Calculated properties

NbO(PO4) in P4/n, (001) surface, ending in O (out of NbO) over Nb (out of NbO) and 4 O, from the bulk band edges
functional: HSE06 hybrid DFT
surface electron affinity: 5.20 eV